NaScF$_{4}$ (P3$_{1}$) by DFT-r2SCAN → average Bader volume of Na 8.7 Å3, average Bader volume of Sc 8.0 Å3, average Bader volume of F 14.4 Å3
BaLa$_{2}$VN$_{4}$ (Cmcm) by DFT-r2SCAN → average Bader volume of Ba 26.1 Å3, average Bader volume of La 20.1 Å3, average Bader volume of V 8.8 Å3, average Bader volume of N 16.8 Å3
Ag$_{7}$Zn$_{2}$Al$_{2}$ (Imm2) by DFT-r2SCAN → average Bader volume of Ag 19.1 Å3, average Bader volume of Zn 13.6 Å3, average Bader volume of Al 10.3 Å3
CaMgIr$_{4}$ (F$\bar{4}$3m) by DFT-r2SCAN → average Bader volume of Ca 11.7 Å3, average Bader volume of Mg 6.1 Å3, average Bader volume of Ir 21.2 Å3
Co$_{3}$PdPt$_{12}$ (P4/mmm) by DFT-r2SCAN → average Bader volume of Co 9.7 Å3, average Bader volume of Pd 13.6 Å3, average Bader volume of Pt 16.0 Å3
La6YAl (P4/mmm) by DFT-r2SCAN → average Bader volume of La 33.2 Å3, average Bader volume of Y 33.1 Å3, average Bader volume of Al 37.0 Å3
CaLaC$_{4}$ (C2/m) by DFT-r2SCAN → average Bader volume of Ca 13.1 Å3, average Bader volume of La 20.4 Å3, average Bader volume of C 16.3 Å3
C$_{2}$H$_{8}$N$_{4}$O$_{3}$ (P2$_{1}$/c) by r2SCAN+rVV10 → average Bader volume of C 4.0 Å3, average Bader volume of H 2.3 Å3, average Bader volume of O 17.6 Å3, average Bader volume of N 14.9 Å3